Computed values

When free carriers (electrons) in K2ZnGe2O6 [C222_1] is calculated with r2SCAN+SOC, the thermoelectric power (TEP) at 600 K with doping of 1e+18 per cubic centimetre is -472 μV K⁻¹, the thermoelectric power (TEP) at 600 K with doping of 1e+19 per cubic centimetre is -278 μV K⁻¹ and the thermoelectric power (TEP) at 600 K with doping of 1e+20 per cubic centimetre is -110 μV K⁻¹. We ran r2SCAN+rVV10 on Sr2AsCl [R-3m] (+3% biaxial (0001) strain at constant perpendicular cell length) and found that its calculated energy band gap is 1.67 eV. When K2Ba2NpO6 [C2/m] is calculated with r2SCAN+U, the Js is 0.050 T. When the (112) surface of Ba3GeO5 [I4/mcm] (a half-occupied layer of Ba termination above O, from the bulk band edges) is calculated with r²SCAN, the surface EA is -1.13 eV. We ran r2SCAN+rVV10 on the (001) surface of MgCd2ZnSe4 [I-4] (ending in half a plane of CdZn over 2 Se, from the bulk band edges) and found that its surface EA is 4.75 eV. We ran r2SCAN+rVV10 on cubic Ta3Al2C(100) on A15 Nb3Au(100) and found that its work of interfacial separation is 4.78 J m⁻², its minimum distance across the interface d_min is 2.17 angstrom and its contact potential is 0.19 eV. When Fe2WGa [Fm-3m] is calculated with r²SCAN, the 450 nm reflectance is 52 %, the 550 nm reflectance is 52 %, the 633 nm reflectance is 53 % and the 650 nm reflectance is 53 %. When Ca2AuN [Cmcm] is calculated with r²SCAN, the spectral extent of optical hyperbolicity is 0.66 eV and the average interband ε₂ between 800 and 2500 nm is 4.3. When Y2Ni2Ir [C2/c] is calculated with r²SCAN, the shortest Ni–Ni distance is 2.50 angstrom, the distance between the nearest nickel and iridium atoms is 2.52 angstrom and the distance between the nearest yttrium and nickel atoms is 2.78 angstrom. We ran r²SCAN on Li11TiP5 [Cm] and found that its V/N is 15.3 Å³/atom. We ran r²SCAN on Sr2SnO2S2 [C2/m] and found that its specific heat cv at 298 K is 0.393 J/(g K). When free carriers (electrons) in Ba7Bi4O [C2/m] is calculated with HSE06+SOC, the thermoelectric power (TEP) at 300 K with doping of 1e+18 per cubic centimetre is -423 μV K⁻¹, the thermoelectric power (TEP) at 300 K with doping of 1e+19 per cubic centimetre is -259 μV K⁻¹, the thermoelectric power (TEP) at 300 K with doping of 1e+20 per cubic centimetre is -156 μV K⁻¹ and the thermoelectric power (TEP) at 300 K with doping of 1e+21 per cubic centimetre is -43 μV K⁻¹.